DFT results

Within HSE06, F on Te's site in trigonal Te [P3121] is found to have a relaxation energy (electron capture at charge 0) of 0.26 eV, a mean phonon energy (electron capture at charge 0) of 11 meV and a lower bound on the Huang Rhys factor (electron capture at charge 0) of 23.0.
Within HSE06, a Fe_i center in monoclinic Ga2O3 (remark: further charges may be stable) is found to have a relaxation energy (electron capture at charge +3) of 1.19 eV, a mean phonon energy (electron capture at charge +3) of 72 meV, a lower bound on the Huang Rhys factor (electron capture at charge +3) of 16.6 and an emission width at 300 K (electron capture at charge +3) of 0.73 eV.
A Sn_i center in orthorhombic BaSnS3 [Pnma, no. 62] was studied in r²SCAN+rVV10 with HSE06 band edges (remark: further charges may be stable), where its relaxation energy (hole capture at charge 0) equals 0.43 eV and its emission width at 300 K (hole capture at charge 0) equals 0.36 eV.